r²SCAN gives La3RhGa (C2/m) a cell volume of 579.8 Å³ and a number of formula units Z of 4.